DFT results

Crystal	Symmetry	Method	Result
Cd₂MgTe₃	Cc, monoclinic	DFT-HSE06	conventional cell volume (24 atoms) 834.2 Å³
L12-ordered Pd₃Co	-	DFT-PBEsol	volume of the unit cell (Z = 1) 54.80 Å³; volume per atom 13.70 Å³
Pt₂YMgSi₂	P3̄m1, trigonal	SCAN	cell volume V (6 atoms) 102.3 Å³
CsHO	Cmc2₁, orthorhombic	SevenNet-0 (machine-learned potential)	cell volume 230.5 Å³; number of formula units Z 4
Cs₃AlF₆ (cesium hexafluoroaluminate)	Fm3̄m, cubic	DFT-PBEsol	cell volume 782.5 Å³; number of atoms in the cell 40
O3-lithium chromium oxide	-	r²SCAN+U	unit-cell volume (hexagonal axes, 12 atoms) 104.8 Å³
V₂Ta₂RaO₁₁	R3̄m, rhombohedral	DFT-r2SCAN	volume of the conventional unit cell (hexagonal axes) 774.7 Å³; number of formula units Z 3
InZr₆Sb	Pm3̄, cubic	PET-OMAD-S (machine-learned potential)	unit cell volume (8 atoms) 171.8 Å³